Computed values

With r2SCAN with HSE06 band edges, we obtain for Cr replacing Zn (Cr(Zn)) in orthorhombic zinc silicon nitride (Pna21) (remark: further charges may be stable) a no. of unpaired electrons for defect charge +2 of 2, a no. of unpaired electrons for defect charge +1 of 3, a no. of unpaired electrons for defect charge 0 of 4 and a no. of unpaired electrons for defect charge -1 of 5. With r2SCAN+rVV10 with HSE06 band edges, we obtain for N replacing S (N(S)) in monoclinic InRb6P3S14 (C2/c) (Wyck. 8f, x/a = 0.13, y/b = 0.39, z/c = 0.24) a no. of unpaired electrons for defect charge +1 of 0.00, a no. of unpaired electrons for defect charge 0 of 1 and a no. of unpaired electrons for defect charge -1 of 0.00. Calculations on interstitial Nb in Nb2P4O15 (P21) with r2SCAN with HSE06 band edges yield a no. of unpaired electrons for defect charge +5 of 0.00, a no. of unpaired electrons for defect charge +4 of 1, a no. of unpaired electrons for defect charge +3 of 0.00, a no. of unpaired electrons for defect charge +2 of 1 and a no. of unpaired electrons for defect charge 0 of 1. Calculations on N replacing O (N(O)) in rhombohedral CdMgO2 (R-3m) with r2SCAN with HSE06 band edges yield a no. of unpaired electrons for defect charge +1 of 2, a no. of unpaired electrons for defect charge 0 of 1 and a no. of unpaired electrons for defect charge -1 of 0.00. Calculations on a Te-on-Hg antisite (Te(Hg)) in tetragonal Cd3HgTe4 (P-4m2) with r2SCAN+rVV10 with HSE06 band edges (remark: further charges may be stable) yield a no. of unpaired electrons for defect charge +2 of 0.00, a no. of unpaired electrons for defect charge +1 of 1, a no. of unpaired electrons for defect charge 0 of 0.00 and a no. of unpaired electrons for defect charge -2 of 0.00. Calculations on a Zn-site vacancy (V(Zn)) in rhombohedral Zn4TeSe3 (R3m) (on the 3a site, fractional coordinates 0, 0, 0) with r2SCAN+rVV10 with HSE06 band edges (remark: further charges may be stable) yield a no. of unpaired electrons for defect charge -1 of 1 and a no. of unpaired electrons for defect charge -2 of 0.00. With r2SCAN+rVV10 with HSE06 band edges, we obtain for a Th-site vacancy (V(Th)) in tetragonal thorium nitride bromide (ThNBr) (P4/nmm) a no. of unpaired electrons for defect charge +2 of 0.00, a no. of unpaired electrons for defect charge +1 of 1 and a no. of unpaired electrons for defect charge -4 of 0.00. Calculations on Ba vacancy in Ba2SrTeO6 (R-3) with r2SCAN with HSE06 band edges (remark: further charges may be stable) yield a no. of unpaired electrons for defect charge 0 of 0.00, a no. of unpaired electrons for defect charge -1 of 1 and a no. of unpaired electrons for defect charge -2 of 0.00. Calculations on a Ba-site vacancy (V(Ba)) in cubic ZrPtBa2O6 (Fm-3m) with r2SCAN with HSE06 band edges (remark: further charges may be stable) yield a no. of unpaired electrons for defect charge -1 of 1 and a no. of unpaired electrons for defect charge -2 of 0.00. Calculations on an As-site vacancy (V(As)) in hexagonal Zn2Rb2AsP (P-6m2) with r2SCAN+rVV10 with HSE06 band edges yield a no. of unpaired electrons for defect charge +1 of 0.00, a no. of unpaired electrons for defect charge 0 of 1 and a no. of unpaired electrons for defect charge -1 of 2. With r2SCAN with HSE06 band edges, we obtain for Ni on In's site in CaIn2S4 (Cccm) a no. of unpaired electrons for defect charge 0 of 3, a no. of unpaired electrons for defect charge -1 of 2 and a no. of unpaired electrons for defect charge -2 of 1. Calculations on interstitial Ti in Zr5Ti7O24 (Pc) with r2SCAN with HSE06 band edges yield a no. of unpaired electrons for defect charge +4 of 0.00, a no. of unpaired electrons for defect charge +3 of 1, a no. of unpaired electrons for defect charge +2 of 2 and a no. of unpaired electrons for defect charge +1 of 1. Calculations on a P-on-Cd antisite (P(Cd)) in chalcopyrite cadmium tin phosphide (I-42d) with r2SCAN+rVV10 with HSE06 band edges yield a no. of unpaired electrons for defect charge +3 of 0.00, a no. of unpaired electrons for defect charge +2 of 1, a no. of unpaired electrons for defect charge +1 of 0.00, a no. of unpaired electrons for defect charge 0 of 1 and a no. of unpaired electrons for defect charge -1 of 0.00. Calculations on a native S interstitial (S(i)) in zinc-blende ZnS with r2SCAN with HSE06 band edges yield a no. of unpaired electrons for defect charge +1 of 1, a no. of unpaired electrons for defect charge 0 of 0.00 and a no. of unpaired electrons for defect charge -2 of 0.00. With r2SCAN+rVV10 with HSE06 band edges, we obtain for an Al-site vacancy (V(Al)) in tetragonal AlGa2Sb3 (I-4m2) a no. of unpaired electrons for defect charge -2 of 1 and a no. of unpaired electrons for defect charge -3 of 0.00. With r2SCAN+rVV10 with HSE06 band edges, we obtain for Si on Al's site in AuAlSe2 (Ibam) a no. of unpaired electrons for defect charge +1 of 0.00, a no. of unpaired electrons for defect charge 0 of 1 and a no. of unpaired electrons for defect charge -1 of 0.00. Calculations on Zn replacing Cu (Zn(Cu)) in 3R-RhCuO2 with r2SCAN with HSE06 band edges (remark: further charges may be stable) yield a no. of unpaired electrons for defect charge +1 of 0.00 and a no. of unpaired electrons for defect charge 0 of 1. With r2SCAN with HSE06 band edges, we obtain for Li replacing Ca (Li(Ca)) in orthorhombic VCa2O4Cl (Pbcm) (Wyck. 4d, x/a = 0.36, y/b = 0.53, z/c = 0.25) (remark: further charges may be stable) a no. of unpaired electrons for defect charge 0 of 1 and a no. of unpaired electrons for defect charge -1 of 0.00. With r2SCAN with HSE06 band edges, we obtain for Be replacing B (Be(B)) in rhombohedral BaAl2O7B2 (R32) (remark: further charges may be stable) a no. of unpaired electrons for defect charge 0 of 1 and a no. of unpaired electrons for defect charge -1 of 0.00. With r2SCAN with HSE06 band edges, we obtain for S vacancy in IrPS (P213) a no. of unpaired electrons for defect charge +2 of 0.00, a no. of unpaired electrons for defect charge +1 of 1, a no. of unpaired electrons for defect charge 0 of 0.00 and a no. of unpaired electrons for defect charge -1 of 1. With r2SCAN+rVV10 with HSE06 band edges, we obtain for Li on Mg's site in MgZnSe2 (I-42d) (remark: further charges may be stable) a no. of unpaired electrons for defect charge 0 of 1 and a no. of unpaired electrons for defect charge -1 of 0.00. With r2SCAN+rVV10 with HSE06 band edges, we obtain for O replacing S (O(S)) in 4H-tin disulfide (Wyck. 2b, frac. coords. 1/3 2/3 0.38) a no. of unpaired electrons for defect charge +1 of 1 and a no. of unpaired electrons for defect charge 0 of 0.00. With r2SCAN with HSE06 band edges, we obtain for a native N interstitial (N(i)) in orthorhombic Hf2N2S (Immm) a no. of unpaired electrons for defect charge +3 of 0.00, a no. of unpaired electrons for defect charge +1 of 0.00, a no. of unpaired electrons for defect charge 0 of 1, a no. of unpaired electrons for defect charge -1 of 0.00 and a no. of unpaired electrons for defect charge -3 of 0.00. With r2SCAN with HSE06 band edges, we obtain for a Hf-site vacancy (V(Hf)) in orthorhombic HfInCuS4 (Imma) (remark: further charges may be stable) a no. of unpaired electrons for defect charge +2 of 0.00, a no. of unpaired electrons for defect charge +1 of 1, a no. of unpaired electrons for defect charge 0 of 0.00, a no. of unpaired electrons for defect charge -2 of 0.00 and a no. of unpaired electrons for defect charge -4 of 0.00. With r2SCAN with HSE06 band edges, we obtain for Li replacing Sr (Li(Sr)) in monoclinic strontium gallate (SrGa2O4) (P21/c) (Wyckoff position 4e at (0.22, 0.61, 0.23)) (remark: further charges may be stable) a no. of unpaired electrons for defect charge 0 of 1 and a no. of unpaired electrons for defect charge -1 of 0.00. Calculations on a Nb-on-Ga antisite (Nb(Ga)) in monoclinic gallium niobate (GaNbO4) (C2/m) with r2SCAN with HSE06 band edges (remark: further charges may be stable) yield a no. of unpaired electrons for defect charge +2 of 0.00, a no. of unpaired electrons for defect charge +1 of 1, a no. of unpaired electrons for defect charge 0 of 2 and a no. of unpaired electrons for defect charge -1 of 1. Calculations on interstitial Au in half-Heusler ScAuSn (F-43m) with r2SCAN with HSE06 band edges yield a no. of unpaired electrons for defect charge 0 of 1 and a no. of unpaired electrons for defect charge -1 of 0.00. Calculations on N on O's site in TlHCO2 (Pnna) with r2SCAN with HSE06 band edges yield a no. of unpaired electrons for defect charge +1 of 0.00, a no. of unpaired electrons for defect charge 0 of 1 and a no. of unpaired electrons for defect charge -1 of 0.00. Calculations on Fe replacing Li (Fe(Li)) in tetragonal HgLiCsTe2 (I-4m2) with r2SCAN+rVV10 with HSE06 band edges (remark: further charges may be stable) yield a no. of unpaired electrons for defect charge +2 of 5, a no. of unpaired electrons for defect charge +1 of 4 and a no. of unpaired electrons for defect charge 0 of 3. Calculations on a Zn-site vacancy (V(Zn)) in monoclinic ZnMg3O4 (Cm) with r2SCAN with HSE06 band edges yield a no. of unpaired electrons for defect charge -1 of 1 and a no. of unpaired electrons for defect charge -2 of 0.00. With r2SCAN with HSE06 band edges, we obtain for La replacing Ba (La(Ba)) in rhombohedral NdBa2SbO6 (R-3) a no. of unpaired electrons for defect charge +1 of 0.00, a no. of unpaired electrons for defect charge 0 of 1 and a no. of unpaired electrons for defect charge -1 of 0.00. Calculations on interstitial H in Sr2BiV3O11 (P-1) with r2SCAN with HSE06 band edges yield a no. of unpaired electrons for defect charge +1 of 0.00, a no. of unpaired electrons for defect charge 0 of 1 and a no. of unpaired electrons for defect charge -1 of 0.00.